Simulation summary

At the r²SCAN, harmonic level, Li7Na2As3 (I4/mmm) shows a ratio of the lowest phonon gap's upper edge to its lower (1 if there is no gap) by r2SCAN of 1, a zero-point energy by r2SCAN of 43.9 meV per atom and a vibrational entropy at 298 K by r2SCAN of 324 J/(mol K).